tetragonal La₂Cu₂O₂TeS (P4mm), La-site Zr, Wyckoff position 1b at (0.5, 0.5, 0.27); r2SCAN with HSE06 band edges (remark: further charges may be stable); no. of unpaired electrons for defect charge +1: 0.00; no. of unpaired electrons for defect charge 0: 1
monoclinic BaIn₂O₄ (P2₁/c), O-site N, site multiplicity 4, Wyckoff letter e, coordinates 0.46 0.6 0.19; r2SCAN with HSE06 band edges; no. of unpaired electrons for defect charge +1: 0.00; no. of unpaired electrons for defect charge 0: 1; no. of unpaired electrons for defect charge -1: 0.00
trigonal Cu₂GaAlO₄ (P-3m1), Cu vacancy; r2SCAN with HSE06 band edges; no. of unpaired electrons for defect charge 0: 1; no. of unpaired electrons for defect charge -1: 0.00
tetragonal AgZn₂AlSe₄ (I-42m), Ag-site Yb; r2SCAN with HSE06 band edges; no. of unpaired electrons for defect charge +2: 1; no. of unpaired electrons for defect charge +1: 0.00
monoclinic Pb₅O₄(SO₄) (P2₁/c), O-site F, site multiplicity 4, Wyckoff letter e, coordinates 0.14 0.67 0.21; r2SCAN with HSE06 band edges; no. of unpaired electrons for defect charge +1: 0.00; no. of unpaired electrons for defect charge 0: 1; no. of unpaired electrons for defect charge -1: 0.00
Ag2Ga2Te3Se (C2), Ag on Ga's site; r2SCAN+rVV10 with HSE06 band edges; no. of unpaired electrons for defect charge -1: 1; no. of unpaired electrons for defect charge -2: 0.00
trigonal BiB₂O₄F (P3₂), F-site S; r2SCAN with HSE06 band edges; no. of unpaired electrons for defect charge +2: 1; no. of unpaired electrons for defect charge +1: 0.00; no. of unpaired electrons for defect charge 0: 1; no. of unpaired electrons for defect charge -1: 0.00
trigonal SrMg₂Sb₂ (P-3m1), Sb-site O; r2SCAN+rVV10 with HSE06 band edges; no. of unpaired electrons for defect charge +1: 0.00; no. of unpaired electrons for defect charge 0: 1; no. of unpaired electrons for defect charge -1: 0.00
orthorhombic LaV₂O₆(IO₃) (Pbcm), O-site N, Wyckoff 4d, x = 0.46, y = 0.78, z = 0.25; r2SCAN with HSE06 band edges (remark: further charges may be stable); no. of unpaired electrons for defect charge +3: 0.00; no. of unpaired electrons for defect charge +2: 1; no. of unpaired electrons for defect charge +1: 0.00; no. of unpaired electrons for defect charge -1: 0.00
orthorhombic AgInTeSe (I2₁2₁2₁), Se vacancy; r2SCAN+rVV10 with HSE06 band edges; no. of unpaired electrons for defect charge +2: 0.00; no. of unpaired electrons for defect charge 0: 0.00; no. of unpaired electrons for defect charge -1: 1
orthorhombic Cs₂CdSn₃Se₈ (P2₁2₁2₁), Sn-site Al, 4a site at (0.23, 0.43, 0.98); r2SCAN+rVV10 with HSE06 band edges (remark: further charges may be stable); no. of unpaired electrons for defect charge 0: 1; no. of unpaired electrons for defect charge -1: 0.00
wurtzite-stannite Cu₂CdSiSe₄, Si-site P; r2SCAN with HSE06 band edges; no. of unpaired electrons for defect charge +1: 0.00; no. of unpaired electrons for defect charge 0: 1; no. of unpaired electrons for defect charge -1: 0.00
trigonal YCuTe₂ (P3m1), interstitial Y; r2SCAN+rVV10 with HSE06 band edges (remark: further charges may be stable); no. of unpaired electrons for defect charge +3: 0.00; no. of unpaired electrons for defect charge +2: 1; no. of unpaired electrons for defect charge +1: 0.00
monoclinic SbPO₄ (P2₁/m), Sb-site Sn; r2SCAN+rVV10 with HSE06 band edges; no. of unpaired electrons for defect charge +1: 0.00; no. of unpaired electrons for defect charge 0: 1; no. of unpaired electrons for defect charge -1: 0.00
monoclinic YSc₃O₆ (P2₁/m), Sc vacancy, site multiplicity 2, Wyckoff letter e, coordinates 0.45 0.25 0.33; r2SCAN with HSE06 band edges (remark: further charges may be stable); no. of unpaired electrons for defect charge +1: 0.00; no. of unpaired electrons for defect charge -1: 0.00; no. of unpaired electrons for defect charge -2: 1; no. of unpaired electrons for defect charge -3: 0.00
alpha-Al2O3 (R-3c), Cr on Al's site; r2SCAN with HSE06 band edges (remark: further charges may be stable); no. of unpaired electrons for defect charge +2: 1; no. of unpaired electrons for defect charge +1: 2; no. of unpaired electrons for defect charge 0: 3; no. of unpaired electrons for defect charge -1: 4; no. of unpaired electrons for defect charge -2: 5
monoclinic ordered Mg₀.₈Zn₀.₂O (C2/m), O vacancy, crystallographic site 4i, (x, y, z) = (0.4, 0, 0.1); r2SCAN with HSE06 band edges (remark: further charges may be stable); no. of unpaired electrons for defect charge +2: 0.00; no. of unpaired electrons for defect charge +1: 1; no. of unpaired electrons for defect charge 0: 0.00
tetragonal BeCdGe₂P₄ (I-4), Ge-site Sb, Wyckoff position 2b at (0, 0, 0.5); r2SCAN with HSE06 band edges; no. of unpaired electrons for defect charge +1: 0.00; no. of unpaired electrons for defect charge 0: 1; no. of unpaired electrons for defect charge -1: 0.00
monoclinic AgSO₃F (P2₁), interstitial F; r2SCAN with HSE06 band edges (remark: further charges may be stable); no. of unpaired electrons for defect charge 0: 1; no. of unpaired electrons for defect charge -1: 0.00
hexagonal La₃CuGeSe₇ (P6₃), Cu vacancy; r2SCAN+rVV10 with HSE06 band edges (remark: further charges may be stable); no. of unpaired electrons for defect charge 0: 1; no. of unpaired electrons for defect charge -1: 0.00
monoclinic Ca₅MgTe₆ (C2/m), Te vacancy, crystallographic site 4i, (x, y, z) = (0.26, 0, 0.74); r2SCAN+rVV10 with HSE06 band edges (remark: further charges may be stable); no. of unpaired electrons for defect charge +2: 0.00; no. of unpaired electrons for defect charge +1: 1; no. of unpaired electrons for defect charge 0: 0.00
α-ZrI₂ (P2₁/m), Zr vacancy, site multiplicity 2, Wyckoff letter e, coordinates 0.69 0.25 0.0; r2SCAN+rVV10 with HSE06 band edges (remark: further charges may be stable); no. of unpaired electrons for defect charge 0: 2; no. of unpaired electrons for defect charge -1: 1
tetragonal BaMo₄O₈(PO₄)₂ (I-42m), interstitial H atom; r2SCAN with HSE06 band edges; no. of unpaired electrons for defect charge +1: 0.00; no. of unpaired electrons for defect charge 0: 1; no. of unpaired electrons for defect charge -1: 0.00
tetragonal BaAu₂O₄ (I4₁/a), Ba-site Ni; r2SCAN with HSE06 band edges (remark: further charges may be stable); no. of unpaired electrons for defect charge 0: 2; no. of unpaired electrons for defect charge -1: 1
monoclinic CaAl₂O₄ (P2₁/m), Ca vacancy; r2SCAN with HSE06 band edges; no. of unpaired electrons for defect charge -1: 1; no. of unpaired electrons for defect charge -2: 0.00
triclinic BaP₈ (P-1), P vacancy, crystallographic site 2i, (x, y, z) = (0.1, 0.38, 0.67); r2SCAN with HSE06 band edges (remark: further charges may be stable); no. of unpaired electrons for defect charge +1: 0.00; no. of unpaired electrons for defect charge 0: 1; no. of unpaired electrons for defect charge -1: 0.00
Ba2LaTaO6 (C2/m), Ti on Ta's site; r2SCAN with HSE06 band edges; no. of unpaired electrons for defect charge 0: 1; no. of unpaired electrons for defect charge -1: 0.00; no. of unpaired electrons for defect charge -2: 1
trigonal BaGaSnH (P3m1), Sn-site N; r2SCAN with HSE06 band edges; no. of unpaired electrons for defect charge +1: 0.00; no. of unpaired electrons for defect charge 0: 1; no. of unpaired electrons for defect charge -1: 0.00
orthorhombic Li₂PdO₂ (Immm), O-site N; r2SCAN with HSE06 band edges; no. of unpaired electrons for defect charge +1: 0.00; no. of unpaired electrons for defect charge 0: 1; no. of unpaired electrons for defect charge -1: 0.00
tetragonal Cu₂MgGeTe₄ (I-42m), Ge antisite on the Mg site; r2SCAN+rVV10 with HSE06 band edges (remark: further charges may be stable); no. of unpaired electrons for defect charge +2: 0.00; no. of unpaired electrons for defect charge +1: 1; no. of unpaired electrons for defect charge 0: 0.00
double perovskite Sr₂NdTaO₆, Ta vacancy; r2SCAN with HSE06 band edges; no. of unpaired electrons for defect charge +3: 2; no. of unpaired electrons for defect charge +2: 1; no. of unpaired electrons for defect charge +1: 0.00; no. of unpaired electrons for defect charge 0: 1; no. of unpaired electrons for defect charge -1: 0.00; no. of unpaired electrons for defect charge -3: 0.00
tetragonal Ba₄Sn₃O₁₀ (I4/mmm), Sn-site Al, 2a site at (0, 0, 0); r2SCAN with HSE06 band edges; no. of unpaired electrons for defect charge +2: 1; no. of unpaired electrons for defect charge +1: 0.00; no. of unpaired electrons for defect charge 0: 1; no. of unpaired electrons for defect charge -1: 0.00